Simulation summary

r²SCAN+rVV10 with HSE06 band edges gives P21/c Ba3P14(10-1) on Pmn21 Cu2CdSiS4(110), fit 2 a valence offset (film less substrate) of -0.453 eV and a conduction offset (film less substrate) of -0.376 eV.